Computed values

Crystal & Symmetry & System & Functional & Remark & Mean electron mass [m_e] \\
\hline
Zn2SnGeAs4 & I-4 & - & DFT (r2SCAN) & - & 0.04 \\
baddeleyite-type scandium oxyfluoride & - & - & DFT (PBEsol) & - & 2.39 \\
iron diselenide & Pa$\bar{3}$ & - & DFT (r2SCAN) & - & 0.36 \\
PrScTeO$_{6}$ & P$\bar{3}$1c & - & DFT (r2SCAN) & - & 0.98 \\
C8H6N2S6 & P21/c & - & r2SCAN+D3(BJ)-ATM & - & 0.85 \\
C12H14N4O3 & P-1 & - & r2SCAN+rVV10 & - & 7.90 \\
C$_{22}$H$_{14}$N$_{2}$O$_{2}$S & C2/c & - & HSE06+D3(BJ) & doubtful & 3.57 \\
Sr2PdO4 & Pbam & - & DFT (r2SCAN) & - & 2.60 \\
LiTaOsGe & F-43m & - & DFT (r2SCAN) & - & 0.37 \\
ordered Zr$_{0.5}$Ti$_{0.5}$S$_{2}$ & P2/m & - & DFT (r2SCAN) & - & 0.60 \\
Rb$_{2}$PaU$_{2}$Se$_{6}$ & C2/m & - & r2SCAN+rVV10 & - & 0.85 \\
Cd$_{2}$Mg$_{3}$ZnS$_{6}$ & Cm & - & DFT (PBEsol) & - & 0.19 \\
Cs$_{2}$Pt(CN)$_{4}$ & Imma & - & DFT (r2SCAN) & - & 0.88 \\
CsTlBa$_{2}$Br$_{6}$ & R3 & - & LAK & - & 1.02 \\
ordered CaAgBiSe$_{1.5}$S$_{1.5}$ & Pm & in the unit cell of Sr$_{2}$Ag$_{2}$Bi$_{2}$Se$_{3}$S$_{3}$ & DFT (r2SCAN) & - & 0.32 \\
CIN & Pmmn & - & r2SCAN-L & - & 1.21 \\
BaLaAgTe$_{3}$ & P2$_{1}$/m & - & r2SCAN+rVV10 & - & 0.51 \\
Cs$_{2}$Li$_{2}$NpTe$_{4}$ & C2/m & - & r2SCAN+rVV10 & - & 5.70 \\
Ba$_{2}$MnPuO$_{6}$ & Fm$\bar{3}$m & - & r2SCAN+U & - & 1.10 \\
CaNbVO$_{6}$ & Cm & - & DFT (r2SCAN) & doubtful & 2.54 \\
NaIn2UBr6 & R3 & - & r2SCAN+U & - & 1.70 \\
K6B2Sb2AsP & P1 & - & DFT (PBEsol) & doubtful & 0.77 \\
CsMg$_{4}$PAs$_{2}$ & P4/mmm & - & DFT (r2SCAN) & doubtful & 0.36 \\
CrV$_{2}$S$_{4}$ & C2/m & - & hybrid DFT (HSE06) & - & 1.20 \\